{"formula": "MoNi3", "sg": "P63/mmc", "xc": "optB88-vdW", "unit-cell volume [Å³]": 95.63, "number of atoms in the cell": 8, "volume per atom [Å³]": 11.95}
{"formula": "BiP5", "sg": "R3", "xc": "DFT (r2SCAN)", "unit-cell volume (hexagonal axes, Z = 6) [Å³]": 919.4}
{"formula": "In3P2As", "sg": "P3m1", "xc": "DFT (LDA)", "unit-cell volume (6 atoms) [Å³]": 152.5}
{"formula": "Ba2In", "sg": "P-62m", "xc": "hybrid DFT (HSE06)", "unit-cell volume (Z = 3) [Å³]": 422.1}
{"formula": "Ca2LaVO6", "sg": "Cmc21", "xc": "DFT (r2SCAN)", "unit-cell volume (Z = 4) [Å³]": 588.0, "volume per atom [Å³]": 14.70}
{"formula": "In3NPSb", "sg": "P3m1", "xc": "PET-OMAD-S (machine-learned potential)", "unit-cell volume [Å³]": 146.5, "number of formula units Z": 1, "volume per atom [Å³]": 24.42}
{"formula": "InGa5Sb2As4", "sg": "Pm", "xc": "DFT-PBEsol", "unit-cell volume [Å³]": 306.3, "number of formula units Z": 1}
{"formula": "Cs3BiSe3", "sg": "P213", "xc": "r2SCAN+rVV10", "unit-cell volume [Å³]": 1171, "number of atoms in the cell": 28, "volume per atom [Å³]": 41.82}
{"formula": "Bi5SbTe6", "sg": "P3m1", "xc": "GFN1-xTB (tight binding)", "unit-cell volume [Å³]": 363.1, "number of atoms in the cell": 12}
{"formula": "Cu2Nb2O7", "sg": "C2/m", "xc": "DFT (r2SCAN)", "unit-cell volume [Å³]": 296.2, "number of formula units Z": 2}
{"formula": "Pt2InGa3", "sg": "Pn-3m", "xc": "PET-OMat-S (machine-learned potential)", "unit-cell volume [Å³]": 234.2, "number of formula units Z": 2}
{"formula": "Fe5Co", "sg": "P-3m1", "xc": "MEAM (force field)", "unit-cell volume [Å³]": 69.95, "number of atoms in the cell": 6}